Calculated properties

| Compound | Symmetry | Theory | Result |
|---|---|---|---|
| La₂Ir₃AuGe₄ | P-4m2 | r2SCAN | 5d-projected local density of states at the Fermi level per eV per lanthanum atom 0.59; 4f-projected local density of states at the Fermi level per eV per lanthanum atom 0.069; 5d-projected local density of states at the Fermi level per eV per iridium atom 0.52; 5d-projected local density of states at the Fermi level per eV per gold atom 0.15; 4s-projected local density of states at the Fermi level per eV per germanium atom 0.024; 4p-projected local density of states at the Fermi level per eV per germanium atom 0.35 |
| La6AgAu3 | P21/m | r2SCAN | 5d-projected local density of states at the Fermi level per eV per lanthanum atom 0.96; 4f-projected local density of states at the Fermi level per eV per lanthanum atom 0.12; 4d-projected local density of states at the Fermi level per eV per silver atom 0.057; 5d-projected local density of states at the Fermi level per eV per gold atom 0.065 |
| V5Cr4Zn | P4/mmm | r2SCAN | 3d-projected local density of states at the Fermi level per eV per vanadium atom 0.95; 3d-projected local density of states at the Fermi level per eV per chromium atom 0.54; 3d-projected local density of states at the Fermi level per eV per zinc atom 0.020 |
| Fe₂RhSe₄ | C2/m | r²SCAN+rVV10 | 3d-projected local density of states at the Fermi level per eV per iron atom 0.66; 4d-projected local density of states at the Fermi level per eV per rhodium atom 0.42; 4p-projected local density of states at the Fermi level per eV per selenium atom 0.26 |